DFT results

Formula  Symmetry  Functional  Result
La4Au  I4/m, #87  DFT (r2SCAN)  E above hull 32 meV/atom; cohesive energy (E_coh) 4.18 eV/atom; DOS at the Fermi level 1.08 per eV per atom; γ_bare 12.75 mJ/(mol K²); theoretical density 7.35 g/cm³; heat of formation with spin-orbit effects included -0.354 eV/atom
NiAu6Zn3  P21/m  DFT (r2SCAN)  E above hull 54 meV/atom; cohesive energy (E_coh) 3.08 eV/atom; DOS at the Fermi level 0.35 per eV per atom; γ_bare 8.2 mJ/(mol K²); theoretical density 15.19 g/cm³; heat of formation with spin-orbit effects included -0.128 eV/atom
Y3NiPt8  Cm, #8  DFT (r2SCAN)  E above hull 86 meV/atom; cohesive energy (E_coh) 6.13 eV/atom; DOS at the Fermi level 0.59 per eV per atom; γ_bare 16.6 mJ/(mol K²); theoretical density 14.41 g/cm³; heat of formation with spin-orbit effects included -0.903 eV/atom
La2Al3  Fdd2, #43  DFT (r2SCAN)  E above hull 72 meV/atom; cohesive energy (E_coh) 4.17 eV/atom; DOS at the Fermi level 0.88 per eV per atom; γ_bare 10.35 mJ/(mol K²); theoretical density 4.60 g/cm³
ScZrNiPt  F-43m, #216  DFT (r2SCAN)  E above hull 107 meV/atom; cohesive energy (E_coh) 5.79 eV/atom; DOS at the Fermi level 0.77 per eV per atom; γ_bare 7.28 mJ/(mol K²); theoretical density 9.41 g/cm³; heat of formation with spin-orbit effects included -0.776 eV/atom
Ba6PdIn  C2/m  r²SCAN+rVV10  E above hull 108 meV/atom; cohesive energy (E_coh) 2.79 eV/atom; DOS at the Fermi level 0.83 per eV per atom; γ_bare 15.60 mJ/(mol K²); theoretical density 4.06 g/cm³
Nb14MoRu  Cmmm, #65  DFT (r2SCAN)  E above hull 5 meV/atom; cohesive energy (E_coh) 6.46 eV/atom; DOS at the Fermi level 1.02 per eV per atom; γ_bare 38.6 mJ/(mol K²); theoretical density 8.87 g/cm³
Y2InSn  P21/m, #11  DFT (r2SCAN)  E above hull 19 meV/atom; cohesive energy (E_coh) 4.24 eV/atom; DOS at the Fermi level 0.68 per eV per atom; γ_bare 6.40 mJ/(mol K²); theoretical density 6.12 g/cm³; heat of formation with spin-orbit effects included -0.767 eV/atom
TcRh6Sn  P4/mmm, #123  DFT (r2SCAN)  E above hull 0.0 meV/atom; cohesive energy (E_coh) 5.49 eV/atom; DOS at the Fermi level 0.65 per eV per atom; γ_bare 12.32 mJ/(mol K²); theoretical density 12 g/cm³; heat of formation with spin-orbit effects included -0.214 eV/atom
Y2RuSn  P4/mmm, #123  DFT (r2SCAN)  E above hull 108 meV/atom; cohesive energy (E_coh) 5.01 eV/atom; DOS at the Fermi level 0.38 per eV per atom; γ_bare 3.56 mJ/(mol K²); theoretical density 7.06 g/cm³; heat of formation with spin-orbit effects included -0.557 eV/atom
Ac3Al4Sn2  C2/m, #12  DFT (r2SCAN)  E above hull 0.0 meV/atom; cohesive energy (E_coh) 4.10 eV/atom; DOS at the Fermi level 0.32 per eV per atom; γ_bare 6.84 mJ/(mol K²); theoretical density 6.59 g/cm³; heat of formation with spin-orbit effects included -0.606 eV/atom
Ca6MgZn2  Immm, #71  DFT (r2SCAN)  E above hull 9 meV/atom; cohesive energy (E_coh) 2.03 eV/atom; DOS at the Fermi level 0.97 per eV per atom; γ_bare 20.52 mJ/(mol K²); theoretical density 2.22 g/cm³